Compound & System & Theory & (0/+) CTL above the VBM [eV] & (0/+) CTL below the CBM [eV] & (-/0) CTL above the VBM [eV] & (-/0) CTL below the CBM [eV] \\
\hline
diamond cubic silicon & substitutional N atom paired with a C interstitial & HSE & 0.43 & 0.71 & 0.98 & 0.16 \\